Calculated properties

Mo₃Te₄ (R-3) was studied in r²SCAN, where its volume of the unit cell (hexagonal axes, Z = 6) equals 1111 Å³. Within GGA-PBEsol, Fe₃Pt (P6₃/mmc) is found to have a volume of the unit cell of 198.1 Å³ and a number of formula units Z of 4. TaCu₂ (Fd-3m) was studied in GGA-PBEsol, where its volume of the unit cell (Z = 8) equals 318.8 Å³. Within r²SCAN, Ga₆AlP₂As₅ (R3m) is found to have a volume of the unit cell (hexagonal axes, Z = 3) of 925.2 Å³. Within r²SCAN, Am₂O₂(CO₃) (Cmcm) is found to have a volume of the unit cell (Z = 4) of 427.5 Å³. NaLiAl₂Te₄ (I-4) was studied in HSE06, where its volume of the unit cell equals 516.7 Å³ and its number of formula units Z equals 2. Sb2S3 (R-3m) was studied in PBE+D3(BJ), where its volume of the unit cell (hexagonal axes) equals 355.0 Å³ and its number of atoms in the cell equals 15. HfTaN2 (P-6) was studied in SevenNet-0 (machine-learned potential), where its volume of the unit cell (12 atoms) equals 145.0 Å³ and its volume per atom equals 12.09 Å³.